Computed values

Formula; Space group; Method; Result
Ge2IrSr; Cmcm, #63; r²SCAN; "unit cell volume 337.9 Å³; number of formula units Z 4"
BrF4NO; I4cm, #108; r²SCAN+rVV10; "cell volume 399.6 Å³; number of atoms in the cell 28"
As3Cd2KMg2; R-3m, #166; r²SCAN+D4+SOC; "unit-cell volume (hexagonal axes, 24 atoms) 606.7 Å³; volume per atom 25.28 Å³"
SSe2Sn2Te; Cm, #8; optPBE-vdW; "cell volume V 434.7 Å³; number of formula units Z 2"
Ba3OSe2; P-3m1, #164; MACE-MPA-0 (machine-learned potential); "cell volume V (6 atoms) 189.3 Å³; volume per atom 31.54 Å³"
Pb2SSe; R-3m, #166; PW91; "unit cell volume (hexagonal axes) 340.4 Å³; number of formula units Z 3"
Ba8Sc3Sb5O24; Pm-3m; r²SCAN; "cell volume 569.6 Å³; number of formula units Z 1"
CuLiO8Pu2; Cmmm, #65; r²SCAN; "volume of the unit cell 285.8 Å³; number of atoms in the cell 24"